| Formula | Space group | System | Theory | Result |
|---|---|---|---|---|
| Mg5Rh | C2/m | (20-1) surface, ending in half a plane of Mg over Mg and Mg | DFT-r2SCAN | mean of the two principal surface stresses (tension positive) 1.1 N/m |
| SrAu<sub>2</sub>F<sub>12</sub> | P-4m2, No. 115 | electrons | r2SCAN+SOC | thermopower at 600 K for a doping level of 1e+18 cm⁻³ -719 μV K⁻¹; thermopower at 600 K for a doping level of 1e+19 cm⁻³ -521 μV K⁻¹; thermopower at 600 K for a doping level of 1e+20 cm⁻³ -326 μV K⁻¹; thermopower at 600 K for a doping level of 1e+21 cm⁻³ -148 μV K⁻¹ |